Calculated properties

skutterudite RhSb₃ by GGA-PBEsol -> volume of the unit cell (32 atoms) 790.7 Å³
Sr₂PtSeO₆ (I4/m) by MACE-MPA-0 (machine-learned potential) -> volume of the unit cell (Z = 2) 264.9 Å³, volume per atom 13.25 Å³
Sb4AlNAs4 (I-4) by HSE -> cell volume V (Z = 2) 489.2 Å³
Ca2Zn2S3Se (P3m1) by DFT-LDA -> unit cell volume 194.9 Å³, number of formula units Z 1
Zr₂PdAg₃In₂ (P4̄m2) by MACE-MPA-0 (machine-learned potential) -> unit-cell volume (8 atoms) 154.6 Å³
Fe₂Co₃Ni₂ (R3m) by EAM (force field) -> unit cell volume (hexagonal axes) 234.6 Å³, number of atoms in the cell 21
GaAl₃ (Cmmm) by r²SCAN+SOC -> cell volume 129.1 Å³, number of formula units Z 2, volume per atom 16.14 Å³
BaS₂O₆ (Pa3̄) by HSE -> volume of the conventional unit cell (Z = 4) 564.1 Å³, volume per atom 15.67 Å³